Q: What does r²SCAN give for Au₃CsP₂Rb₂ (R3̄m, rhombohedral) (remark: without LO-TO splitting)?
A: The highest zone-center phonon is 323 cm-1.